1. NbTa3Co7Cu (space group P3m1, no. 156): PET-OMat-S (machine-learned potential) volume of the unit cell (12 atoms) 153.6 Å³
2. YSc2N3 (space group I4/mmm): PBEsol volume of the unit cell 147.5 Å³, number of atoms in the cell 12, volume per atom 12.29 Å³
3. ReSiB (space group I4mm, no. 107): r2SCAN volume of the unit cell 65.58 Å³, number of formula units Z 2
4. L11 NiCu (space group R-3m): PET-OMAD-S (machine-learned potential) volume of the unit cell (hexagonal axes) 64.53 Å³, number of atoms in the cell 6
5. magnesium silicide (space group P4/nmm, no. 129): PBEsol volume of the unit cell 118.3 Å³, number of formula units Z 2
6. CaCdZn10 (space group P6/mmm, no. 191): r2SCAN volume of the unit cell (Z = 1) 201.2 Å³
7. Cu2In2TeS3 (space group C2, no. 5): HSE06 volume of the unit cell 377.1 Å³, number of atoms in the cell 16, volume per atom 23.57 Å³
8. BiTaF8 (space group Cmmm, no. 65): PBE+D3(BJ) volume of the unit cell 278.8 Å³, number of atoms in the cell 20
9. BeSiB2P4 (space group I-4, no. 82): r2SCAN volume of the unit cell 224.2 Å³, number of atoms in the cell 16
10. TbFe4B4 (space group P42/n, no. 86): PBE volume of the unit cell 184.3 Å³, number of formula units Z 2, volume per atom 10.24 Å³
11. CuPt-ordered InGaSb2 (space group R3m): HSEsol volume of the unit cell (hexagonal axes) 371.8 Å³, number of atoms in the cell 12
12. InGa2Sn3 (space group Pn-3m, no. 224): r2SCAN volume of the unit cell 317.0 Å³, number of formula units Z 2